{"compound": "Pb2AsI", "space_group": "R-3m, No. 166", "method": "r2SCAN+rVV10", "absorption cross section per particle volume (C_abs/V) for a small sphere immersed in water, 400 to 700 nm [μm²/μm³]": 5.7, "absorption cross section per particle volume (C_abs/V) for a small sphere immersed in water, 700 to 1350 nm [μm²/μm³]": 1.3}